Simulation summary

Task: estimate the r2SCAN meta-GGA result for a film of Ni5Ga3 on 3C-SiC(110).
Answer: interface energy 2.08 J/m²

Task: estimate the r2SCAN meta-GGA result for LaPdPt2Ga2 (#65).
Answer: field gradient Vzz (La) -2.86 ×10²¹ V/m², quadrupole coupling size (La) 14.2 MHz, highest NQR line (La) 2.96 MHz, field gradient Vzz (Pd) -3.02 ×10²¹ V/m² and field gradient's asymmetry (Pd) 0.12

Q: What does r2SCAN+rVV10 shifted to the HSE06 gap give for RbLaMgBr6 (#163)?
A: The onset of direct absorption at 1 per μm is 5.51 eV, the theoretical onset above band gap is 0.03 eV, the onset of direct absorption at 10 per μm is 5.63 eV, the direct absorption at 589 nm is 0.00 per μm and the efficiency of an ideal solar cell 0.5 μm thick by direct absorption is 0.0 %.

Task: estimate the r2SCAN+rVV10 result for cubic Sc3InN(100)/L-Mg2NF(001) (remark: this method failed a lab check: work of separation).
Answer: work of separation 1.18 J/m²